Crystal; Symmetry; Case; Functional; Lowest plasmon energy ħω_p from DMFT (highest-conductivity or averaged polarization) [eV]
NbSi₂N₄; R3m; double counting: following, bands: r2scan, kelvin: 600, wavelength: 633; r2SCAN+DMFT at 600 K with no U on the anions, paramagnetic; 1.03